Calculated properties

At the r2SCAN level, Ni2SSe [#119] shows a theoretical band gap Eg of 0.00 eV. At the HSE06 level, Rb3WO3F3 [#146] (lattice fixed to that of K3WO3F3) shows a theoretical band gap Eg of 6.38 eV.